Ca2Pd4Sb3As in P-4m2
functional: r²SCAN
interband imaginary permittivity ε″ at 0.5 eV: 85
interband imaginary permittivity ε″ at 0.75 eV: 51
interband imaginary permittivity ε″ at 1 eV: 35
interband imaginary permittivity ε″ at 1.25 eV: 27
interband imaginary permittivity ε″ at 1.5 eV: 16
interband imaginary permittivity ε″ at 2 eV: 7.7

tetragonal Sr8Fe8O23
functional: r²SCAN
shear modulus μ: 88 GPa
Young modulus: 224 GPa

TiCoPtAl in F-43m
functional: r²SCAN
volume dependence of the magnetic moment, ∂ln m/∂ln V: 0.17
modulus of hydrostatic compression: 189 GPa

P42/mnm MgTa2O6(101) on Fm-3m K2SnCl6(100)
functional: r²SCAN+rVV10
work per unit area to separate the interface into two free surfaces: 0.27 J/m2
d_min (film–substrate): 2.44 Å
interfacial dipole energy: 0.57 eV